Simulation summary

## ScAgSn (P63mc)
GGA-PBEsol results
remark: doubtful
phonon-limited basal-plane resistivity at room temperature: 22.42 uOhm cm
phonon-limited electrical resistivity ρ_c at room temperature: 59.58 uOhm cm
electron-phonon coupling constant λ: 0.094
mean free path of electrons at room temperature: 20.21 nm